compound; space group; case; functional; result
hexagonal NbCu₂; P6/mmm; -; GGA-PBEsol; "lowest optical phonon at the zone centre (negative if imaginary) 109.7 cm⁻¹; resistivity from phonons at 300 K (along c) 3.784 μΩ cm; electron-phonon coupling constant λ 0.179; electrons' mean free path at 300 K 14.90 nm"
tetragonal AgCu₂Al; P4/mmm; -; r2SCAN meta-GGA; lowest optical phonon at the zone centre (negative if imaginary) 93.32 cm⁻¹
tetragonal Sc₄Co; I4/m; (100) in-plane biaxial strain of +0.5%; r2SCAN meta-GGA; lowest optical phonon at the zone centre (negative if imaginary) 91.53 cm⁻¹
monoclinic In₂AlGaAs₂Sb₂; Pm; -; PET-OMat-S (machine-learned potential); lowest optical phonon at the zone centre (negative if imaginary) 43.69 cm⁻¹
NaBeSb; P-6m2; -; r2SCAN meta-GGA; lowest optical phonon at the zone centre (negative if imaginary) 104.0 cm⁻¹
orthorhombic CuSiSO₂; Pmc2₁; P = 1 GPa; rVV10; lowest optical phonon at the zone centre (negative if imaginary) 62.42 cm⁻¹
Mg3SnO; Pm-3m; -; DFT-LDA; lowest optical phonon at the zone centre (negative if imaginary) 161.0 cm⁻¹
orthorhombic Hf₃PbC; Cmcm; -; GGA-PBEsol; lowest optical phonon at the zone centre (negative if imaginary) 71.12 cm⁻¹
tetragonal Hf₂ZrAgN; P4/mmm; -; HSE06 hybrid DFT; lowest optical phonon at the zone centre (negative if imaginary) 105.6 cm⁻¹
cubic manganese fluorotitanate; Fm3̄m; -; r2SCAN meta-GGA; lowest optical phonon at the zone centre (negative if imaginary) -37.03 cm⁻¹
tetragonal Mg₄CuSi; I422; -; GGA-PBEsol; "lowest optical phonon at the zone centre (negative if imaginary) 130.7 cm⁻¹; resistivity from phonons at 300 K (in the basal plane) 12.69 μΩ cm; resistivity from phonons at 300 K (along c) 10.23 μΩ cm; electron-phonon coupling constant λ 0.337; electrons' mean free path at 300 K 12.33 nm"
Sr2AuAl; R3m; -; GGA-PBEsol; "lowest optical phonon at the zone centre (negative if imaginary) 74.61 cm⁻¹; resistivity from phonons at 300 K (in the basal plane) 35.34 μΩ cm; resistivity from phonons at 300 K (along c) 48.07 μΩ cm; electron-phonon coupling constant λ 0.392; electrons' mean free path at 300 K 5.924 nm"